Simulation summary

SrSn₂Sb₂ (P-3m1) | r²SCAN | volume of the unit cell 170.0 Å³ | number of formula units Z 1 | volume per atom 34.00 Å³